Simulation summary

Within DFT-r2SCAN, Ir-193 Moessbauer spectrometry of CoIrP (F-43m) is found to have an isomer shift against Ir metal (Ir) of -0.04 mm/s and a quadrupole splitting (Ir) of 0.00 mm/s.
Within DFT-r2SCAN, the 193Ir Mössbauer spectrum of Mg3IrGa3Ge2 (P-62m) is found to have an isomer shift against Ir metal (Ir) of 0.45 mm/s.
Ir-193 Moessbauer spectrometry of AuIr2Ti2 (P4/mbm) was studied in DFT-r2SCAN, where its isomer shift against Ir metal (Ir) equals 1.53 mm/s.
Within DFT-r2SCAN, Ir-193 Moessbauer spectrometry of GeIrNi14 (Amm2) is found to have an isomer shift against Ir metal (Ir) of 0.57 mm/s.
Ir-193 Moessbauer spectrometry of IrMgRhSi (F-43m) was studied in DFT-r2SCAN, where its isomer shift against Ir metal (Ir) equals -0.65 mm/s and its quadrupole splitting (Ir) equals 0.00 mm/s.
Within DFT-r2SCAN, the 193Ir Mössbauer spectrum of Sr2NiIrAl4 (Amm2) is found to have an isomer shift against Ir metal (Ir) of 1.16 mm/s.
The 193Ir Mössbauer spectrum of La2Ir2Ag (Immm) was studied in DFT-r2SCAN, where its isomer shift against Ir metal (Ir) equals 1.66 mm/s.
Within DFT-r2SCAN, Ir-193 Moessbauer spectrometry of IrSc4Te (Pnma) is found to have an isomer shift against Ir metal (Ir) of 2.59 mm/s.
Ir-193 Moessbauer spectrometry of Ir2TaZn (I4/mmm) was studied in DFT-r2SCAN, where its isomer shift against Ir metal (Ir) equals 0.35 mm/s.
Ir-193 Moessbauer spectrometry of Ag3Br8Ir (R-3m) was studied in r²SCAN+rVV10, where its isomer shift against Ir metal (Ir) equals -1.41 mm/s.
Ir-193 Moessbauer spectrometry of FeIrNbPt (I-4m2) was studied in DFT-r2SCAN, where its isomer shift against Ir metal (Ir) equals 0.70 mm/s.